Computed values

CaLaSb in I4/mmm; r2SCAN+rVV10; (ρλ)_max (worst transport axis) 217 ×10⁻¹⁶ Ω m²